{"compound": "CrMn₂Zn", "space_group": "Fm-3m, cubic", "method": "r²SCAN", "μ_0M_s [T]": 0.83, "spin polarization P at the Fermi energy [%]": 2}
{"compound": "As₅La₇Te", "space_group": "Cmcm, orthorhombic", "method": "r2SCAN+rVV10", "μ_0M_s [T]": 0.025, "spin polarization P at the Fermi energy [%]": 2}